First-principles data

According to r2SCAN meta-GGA, orthorhombic Ti3Pd2Al3 (space group Immm) has a field gradient Vzz (Pd) of -1.73 ×10²¹ V/m², a field gradient's asymmetry (Pd) of 0.44, a quadrupole coupling size (Pd) of 27.7 MHz and a highest NQR line (Pd) of 8.02 MHz.
According to HSE06 hybrid DFT, tetragonal Mg2SnSiAs4 (space group I-4) has a mean electron mass of 0.13 m_e.
At the r2SCAN+U level, Bi2CoTiO6 (space group P21/c) shows a volume of 12.2 Å³/atom.
According to the RPA on the volume (on r2SCAN's orbitals), rhombohedral Zr2Ni2Be15 (space group R-3m) has a volume by the RPA of 9.62 Å³ per atom.
At the r2SCAN meta-GGA level, monoclinic La3Zn4In7 (space group C2/m) shows a resistivity times mean free path along worst axis of 26.6 ×10⁻¹⁶ Ω m².
At the HSE06 hybrid DFT level, TbCuPb (space group P63mc) shows a undoped Seebeck coefficient (300 K) of -11 μV/K, a undoped Seebeck coefficient (600 K) of -20 μV/K and a undoped Seebeck coefficient (900 K) of -26 μV/K.
According to r2SCAN meta-GGA, the (001) surface of tetragonal Np2Se5 (space group P4_2/nmc) (top layer 2 Se, then Np) has a tensile surface stress averaged over directions of 0.3 N/m.
According to r2SCAN+rVV10, C5H18B9N (space group P-1) has a mean Bader charge (C) of 0.20 e, a mean Bader charge (H) of -0.41 e, a mean Bader charge (B) of 0.87 e and a mean Bader charge (N) of -1.54 e.
At the r2SCAN meta-GGA level, cubic LaScAgIn (space group F-43m) shows an electrons per atom (filled shells, Ag 4d) of 9.8, a band centre from the Fermi level (filled shells, Ag 4d) of -4.98 eV, an electrons per atom (filled shells, In 5s) of 1.2, a band centre from the Fermi level (filled shells, In 5s) of -5.56 eV, an electrons per atom (filled shells, In 5p) of 2.6 and a band centre from the Fermi level (filled shells, In 5p) of -1.63 eV.
At the r2SCAN+SOC level, rhombohedral cobalt(III) sulfide (space group R-3) shows a spin magnetisation of 0.18 T.
According to HSE06 hybrid DFT, a C dopant on an O site complexed with a C dopant on an O site in β-gallium oxide (space group C2/m) (remark: C_O–C_O(+4) may not be converged; the host may rearrange around C_O–C_O(+4)) has a metastable transition level above valence band (+5/+4) of 0.36 eV, a metastable transition level below conduction band (+5/+4) of 3.82 eV, a metastable transition level above valence band (+4/+3) of 2.19 eV and a metastable transition level below conduction band (+4/+3) of 2.00 eV.
At the r2SCAN meta-GGA level, orthorhombic uranyl chloride (space group Pnma) shows a bulk modulus of 28 GPa.
At the r2SCAN+rVV10 shifted to the HSE06 gap level, C18H19BrO2 (space group P21) shows a refractive index at long wavelengths of 1.76, an electronic permittivity of 3.11, a refractive index at 589 nm of 1.81, a birefringence at long wavelengths of 0.199, a birefringence at 589 nm of 0.245 and a Abbe number of 23.
At the HSE12 level, In2Ga4As3Sb3 (space group P3m1) shows a calculated smallest direct gap of 0.384 eV.
At the r2SCAN meta-GGA level, orthorhombic Ac2Al3Si (space group Pmm2) shows an energy of formation of -0.57 eV/atom.
According to r2SCAN+U, Mn2FeTi3(PO4)6 (space group R3) has a bulk modulus of 128 GPa.